formula & space group & method & result \\
\hline
Co₅CuAl₆ & Cmmm, No. 65 & GGA-PBEsol & unit cell volume 276.4 Å³; number of formula units Z 2; volume per atom 11.52 Å³ \\
Mg₆ZnAl & Amm2, No. 38 & MACE-MPA-0 (machine-learned potential) & unit cell volume (Z = 6) 992.4 Å³; volume per atom 20.68 Å³ \\
HfV2SiC4 & P3m1 & r2SCAN-L & unit cell volume (Z = 1) 97.11 Å³ \\
Cs₂GeF₂Br₄ & I4/mmm, No. 139 & HSE & unit cell volume 611.2 Å³; number of formula units Z 2; volume per atom 33.96 Å³ \\
Ba₃TaO₆ & C2/m, No. 12 & GGA-PBEsol & unit cell volume (Z = 2) 340.3 Å³; volume per atom 17.01 Å³ \\
AgSn₄ & Ccce, No. 68 & HSE & unit cell volume (Z = 4) 512.1 Å³ \\
LaPtP & P6₃/mmc, No. 194 & r2SCAN+rVV10 & unit cell volume 251.9 Å³; number of formula units Z 4 \\
ScVO₄ & Pnma, No. 62 & r2SCAN+rVV10 & unit cell volume (Z = 4) 311.3 Å³; volume per atom 12.97 Å³ \\
Cu3P & P-3m1 & GGA-PBE & unit cell volume (Z = 2) 103.0 Å³; volume per atom 12.88 Å³ \\
ZrTi₂N₃ & P3̄m1, No. 164 & MACE-MPA-0 (machine-learned potential) & unit cell volume 62.70 Å³; number of formula units Z 1 \\
Li2ZnSnSeTe3 & Cm & GGA-PBEsol & unit cell volume (16 atoms) 457.0 Å³; volume per atom 28.56 Å³ \\
CsKGe2Bi2 & P3m1 & r²SCAN & unit cell volume 218.8 Å³; number of formula units Z 1 \\
Nb₄MoN₅ & Amm2, No. 38 & MACE-MPA-0 (machine-learned potential) & unit cell volume (Z = 2) 214.6 Å³; volume per atom 10.73 Å³ \\
CoPtAgCu & Pmm2, No. 25 & EAM (force field) & unit cell volume 53.95 Å³; number of formula units Z 1; volume per atom 13.49 Å³ \\
ordered Sn₂.₅Ge₀.₅C₂ & R3m, No. 160 & AM05 & unit cell volume (hexagonal axes) 557.1 Å³; number of atoms in the cell 30; volume per atom 18.57 Å³ \\
AgCu₂Al₂ & R3m, No. 160 & SevenNet-l3i5 (machine-learned potential) & unit cell volume (hexagonal axes, 15 atoms) 218.3 Å³ \\